We ran r²SCAN on Ca8Sn2Te9 [#166] and found that its unit cell volume (hexagonal axes, Z = 3) is 1921 Å³ and its volume per atom is 33.70 Å³. We ran MS0 on Co2AlGa2 [P-3m1] and found that its volume of the conventional unit cell (Z = 1) is 65.51 Å³. We ran r²SCAN on Fe3Co [#12] and found that its unit cell volume is 183.5 Å³, its number of formula units Z is 4 and its volume per atom is 11.47 Å³. We ran PET-OMAD-S (machine-learned potential) on IrCu2Al6 [#10] and found that its volume of the unit cell is 145.9 Å³ and its number of atoms in the cell is 9. We ran GGA-PBEsol on AlB6N4P3 [#8] and found that its unit-cell volume is 241.5 Å³ and its number of formula units Z is 2. We ran MACE-MPA-0 (machine-learned potential) on Mn2GaAlPb2 [#99] and found that its unit cell volume is 120.1 Å³ and its number of formula units Z is 1. When NaYVO4 [#113] is calculated with r2SCAN+U, the cell volume is 338.5 Å³, the number of atoms in the cell is 28 and the volume per atom is 12.09 Å³. We ran GGA-PBEsol on TiRh5Zn2 [I4/mmm] and found that its unit cell volume (16 atoms) is 215.6 Å³.